First-principles data

palladium copper boride (Pd$_6$Cu$_2$B) (No. 225) by r2SCAN meta-GGA → energy above hull 39 meV/atom, cohesive energy 4.44 eV/atom, states at Fermi level 0.40 per eV per atom, unenhanced Sommerfeld coefficient 8.46 mJ/(mol K²), density 10.39 g/cm³
intermetallic Sc$_4$CoPd$_2$Ag (No. 166) by r2SCAN meta-GGA → energy above hull 34 meV/atom, cohesive energy 4.57 eV/atom, states at Fermi level 0.54 per eV per atom, unenhanced Sommerfeld coefficient 10.24 mJ/(mol K²), density 6.50 g/cm³
intermetallic Zn$_{12}$In (No. 139) by r2SCAN meta-GGA → energy above hull 70 meV/atom, cohesive energy 1.47 eV/atom, states at Fermi level 0.30 per eV per atom, unenhanced Sommerfeld coefficient 9.2 mJ/(mol K²), density 7.34 g/cm³
calcium cobalt platinum silicide (CaCoPtSi$_2$) (No. 119) by PBEsol+DMFT → electronic heat capacity coefficient γ 12.960 mJ/(mol K²)
intermetallic Ti$_3$PdAu (No. 107) by r2SCAN meta-GGA → energy above hull 72 meV/atom, cohesive energy 4.72 eV/atom, states at Fermi level 0.57 per eV per atom, unenhanced Sommerfeld coefficient 6.65 mJ/(mol K²), density 8.92 g/cm³, formation energy with spin-orbit coupling -0.421 eV/atom
SrSmAl3O7 (Cmm2) by first-order quasi-harmonic phonons in HSE06 (with r2SCAN's k-mesh correction) → mean linear thermal expansion at 300 K by HSE06 7.0 10⁻⁶/K, mean linear thermal expansion from 300 to 1000 K by HSE06 8.4 10⁻⁶/K, mean Grüneisen parameter at 300 K by HSE06 1.08, thermal pressure coefficient at 300 K by HSE06 2.39 MPa/K, Reuss bulk modulus at 300 K by HSE06 112.2 GPa, heat capacity at constant pressure at 300 K by HSE06 215 J/(mol K)
LaSrI$_2$Br$_2$ (No. 15) by r2SCAN+rVV10 → energy above hull 5 meV/atom, cohesive energy 4.04 eV/atom, states at Fermi level 0.10 per eV per atom, unenhanced Sommerfeld coefficient 1.32 mJ/(mol K²), density 5.07 g/cm³, formation energy with spin-orbit coupling -2.025 eV/atom
rubidium calcium europium antimonide (Rb$_2$CaEuSb$_2$) (No. 115) by r2SCAN+rVV10 → vibrational entropy (50 K) 69.0 J/(mol K), vibrational entropy (100 K) 147.0 J/(mol K), vibrational entropy (200 K) 242.4 J/(mol K), vibrational entropy (298 K) 300.0 J/(mol K), vibrational entropy (600 K) 403.8 J/(mol K), vibrational entropy (1000 K) 480.0 J/(mol K)
Cr2RhIr5 (Amm2) by r2SCAN meta-GGA → energy above hull 38 meV/atom, cohesive energy 6.20 eV/atom, states at Fermi level 0.76 per eV per atom, unenhanced Sommerfeld coefficient 14.32 mJ/(mol K²), density 17.78 g/cm³, formation energy with spin-orbit coupling -0.199 eV/atom
lanthanum rhodium germanide (La$_5$Rh$_2$Ge) (No. 140) by r2SCAN meta-GGA → energy above hull 40 meV/atom, cohesive energy 5.01 eV/atom, states at Fermi level 0.95 per eV per atom, unenhanced Sommerfeld coefficient 18.00 mJ/(mol K²), density 7.38 g/cm³
Mn3CoB2 (Fmm2) by PBEsol+DMFT → electronic heat capacity coefficient γ 69.12 mJ/(mol K²)
tantalum ditelluride (TaTe$_2$) (No. 194) by r2SCAN+rVV10 → energy above hull 27 meV/atom, states at Fermi level 0.54 per eV per atom, unenhanced Sommerfeld coefficient 3.81 mJ/(mol K²), density 8.86 g/cm³, formation energy with spin-orbit coupling -0.397 eV/atom; vs measured: TaTe2 (phase not stated): density 9.4 g/cm³ (monoclinic)